DFT results

Calculations on ordered ZrSe1.5Te0.5 (Cc) with DFT (LDA) yield a calculated E_gap of 0.00 eV.
Calculations on Ca2Zn2SiAl (P-6m2) with SG4 yield a calculated E_gap of 0.00 eV.
With DFT-HSE06, we obtain for Sc3GeO (Pm-3m) a calculated E_gap of 0.00 eV.
Calculations on a (001)-oriented surface of Y4ScAs5 (yttrium scandium arsenide) (I4/m) (8.5 Å film) with DFT-HSE06 yield a calculated E_gap of 0.00 eV.